First-principles data

crystal  space group  theory  result
Ba2Au3Si  Pmm2  BLYP  unit cell volume 179.3 Å³; number of atoms in the cell 6
SrCaPt3Zn  R3m  AM05  unit cell volume (hexagonal axes) 336.3 Å³; number of atoms in the cell 18
In2PAs  P3m1  DFT (PBE)  unit cell volume 112.6 Å³; number of formula units Z 1
CdInAsS  R3m, rhombohedral  DFT (r2SCAN)  unit cell volume (hexagonal axes, 12 atoms) 324.4 Å³; volume per atom 27.03 Å³